Simulation summary

Within DFT (r2SCAN), Y$_{2}$AlH$_{2}$ [I4/mmm] is found to have a plasma energy in r2SCAN of 3.84 eV, a resistivity at 300 K of a square wire 8 nm wide in r2SCAN of 34.6 μΩ cm, a phonon-limited resistivity at 77 K by Ziman's formula in r2SCAN of 3.01 μΩ cm, a rise of the phonon-limited resistivity with temperature at 300 K in r2SCAN of 0.386 % per K, a Drude lifetime of the electrons at 300 K of 17.0 fs and a ratio of the highest to the lowest resistivity by direction in r2SCAN of 1.47.
Ba$_{4}$TlSn$_{3}$ [Pmm2] was studied in DFT (r2SCAN), where its plasma energy in r2SCAN equals 1.80 eV, its resistivity at 300 K of a square wire 8 nm wide in r2SCAN equals 84.9 μΩ cm, its phonon-limited resistivity at 77 K by Ziman's formula equals 21.86 μΩ cm, its rise of the phonon-limited resistivity with temperature at 300 K in r2SCAN equals 0.34 % per K, its Drude lifetime of the electrons at 300 K in r2SCAN equals 15.8 fs and its ratio of the highest to the lowest resistivity by direction in r2SCAN equals 52.24.
Ni$_{3}$Pb$_{2}$S$_{2}$ [R$\bar{3}$m] was studied in DFT (r2SCAN), where its plasma energy in r2SCAN equals 2.00 eV, its resistivity at 300 K of a square wire 8 nm wide in r2SCAN equals 141.1 μΩ cm, its phonon-limited resistivity at 77 K by Ziman's formula in r2SCAN equals 17.55 μΩ cm, its rise of the phonon-limited resistivity with temperature at 300 K in r2SCAN equals 0.35 % per K, its Drude lifetime of the electrons at 300 K equals 13.6 fs and its ratio of the highest to the lowest resistivity by direction in r2SCAN equals 1.29.
Within DFT (r2SCAN), CaZn$_{5}$ [P6/mmm] is found to have a plasma energy in r2SCAN of 6.30 eV, a resistivity at 300 K of a square wire 8 nm wide in r2SCAN of 17.4 μΩ cm, a phonon-limited resistivity at 77 K by Ziman's formula in r2SCAN of 2.24 μΩ cm, a rise of the phonon-limited resistivity with temperature at 300 K in r2SCAN of 0.35 % per K, a Drude lifetime of the electrons at 300 K in r2SCAN of 10.1 fs and a ratio of the highest to the lowest resistivity by direction of 1.52.
Within DFT (r2SCAN), cubic Laves phase SrAl$_{2}$ is found to have a plasma energy in r2SCAN of 5.35 eV, a resistivity at 300 K of a square wire 8 nm wide in r2SCAN of 36.3 μΩ cm, a phonon-limited resistivity at 77 K by Ziman's formula in r2SCAN of 2.20 μΩ cm, a rise of the phonon-limited resistivity with temperature at 300 K in r2SCAN of 0.374 % per K, a Drude lifetime of the electrons at 300 K in r2SCAN of 9.7 fs and a ratio of the highest to the lowest resistivity by direction in r2SCAN of 1.
Ti$_{2}$ZnAl$_{3}$ [Cmmm] was studied in DFT (r2SCAN), where its plasma energy in r2SCAN equals 3.99 eV, its resistivity at 300 K of a square wire 8 nm wide in r2SCAN equals 24.0 μΩ cm, its phonon-limited resistivity at 77 K by Ziman's formula in r2SCAN equals 1.45 μΩ cm, its rise of the phonon-limited resistivity with temperature at 300 K equals 0.40 % per K, its Drude lifetime of the electrons at 300 K in r2SCAN equals 18.4 fs and its ratio of the highest to the lowest resistivity by direction in r2SCAN equals 1.76.
ThNiIn [P$\bar{6}$2m] was studied in DFT (r2SCAN), where its plasma energy in r2SCAN equals 2.94 eV, its resistivity at 300 K of a square wire 8 nm wide in r2SCAN equals 52.6 μΩ cm, its phonon-limited resistivity at 77 K by Ziman's formula in r2SCAN equals 11.78 μΩ cm, its rise of the phonon-limited resistivity with temperature at 300 K in r2SCAN equals 0.34 % per K, its Drude lifetime of the electrons at 300 K equals 10.1 fs and its ratio of the highest to the lowest resistivity by direction in r2SCAN equals 1.73.
SrIrAs [P2$_{1}$3] was studied in DFT (r2SCAN), where its plasma energy in r2SCAN equals 2.56 eV, its resistivity at 300 K of a square wire 8 nm wide in r2SCAN equals 74.5 μΩ cm, its phonon-limited resistivity at 77 K by Ziman's formula in r2SCAN equals 7.71 μΩ cm, its rise of the phonon-limited resistivity with temperature at 300 K in r2SCAN equals 0.35 % per K, its Drude lifetime of the electrons at 300 K in r2SCAN equals 17.7 fs and its ratio of the highest to the lowest resistivity by direction in r2SCAN equals 1.